Simulation summary

With r2SCAN+rVV10 and r2SCAN, we obtain for B2S2O9 in C2 a largest longitudinal component of the piezoelectric stress tensor in any direction of 0.19 C m⁻², a maximum longitudinal piezoelectric strain coefficient of 2.1 pC/N, a max. piezo charge constant d (shear mode) of 3.1 pC/N, an absolute value of the hydrostatic piezoelectric modulus d_h of 3.1 pC/N, a maximum longitudinal piezoelectric voltage coefficient g_33* of 54.3 mV m/N and a max. thickness-mode k² of 0.7 %.